Computed values

monazite samarium phosphate by PBE+D3 => unit cell volume 286.8 Å³, number of formula units Z 4, volume per atom 11.95 Å³
CaSiGeO5 [C2/c] by r2SCAN+rVV10 => unit cell volume (Z = 4) 343.0 Å³
KVAs [P4/nmm] by r2SCAN => conventional cell volume (6 atoms) 179.4 Å³
CsPbBiBr6 [P2_1] by r2SCAN+rVV10 => volume of the conventional unit cell (18 atoms) 639.0 Å³
Si3GeS4 [C2] by r2SCAN+D3(BJ) => cell volume 386.7 Å³, number of formula units Z 2
BiSbTe3 [R3m] by r2SCAN+rVV10 => unit-cell volume (hexagonal axes) 509.3 Å³, number of atoms in the cell 15
Ga2Te2Se [I4_1md] by PBEsol => unit cell volume 679.0 Å³, number of atoms in the cell 20
ScPS2Se2 [C2] by LDA => unit cell volume 273.5 Å³, number of formula units Z 2
CdNi2Si2 [I4/mmm] by PBEsol => unit cell volume 141.8 Å³, number of atoms in the cell 10
BiSb3Te6 [Pm] by PBE+D3(BJ) => volume of the conventional unit cell (10 atoms) 320.3 Å³, volume per atom 32.03 Å³
CaRu2GeAs [I4mm] by optB88-vdW => unit cell volume (10 atoms) 185.5 Å³
HfTa2 [Fd-3m] by PET-OMat-S (machine-learned potential) => conventional cell volume 478.4 Å³, number of atoms in the cell 24
Ti4NiZn [P4/mmm] by r2SCAN => volume of the conventional unit cell (6 atoms) 91.56 Å³
CdGa [Pnma] by PBEsol => cell volume V (Z = 4) 163.1 Å³
Mg3P2 [Pn-3m] by SevenNet-0 (machine-learned potential) => unit cell volume (10 atoms) 221.4 Å³
CdZnAl3InO8 [Cm] by LDA => unit cell volume 297.6 Å³, number of formula units Z 2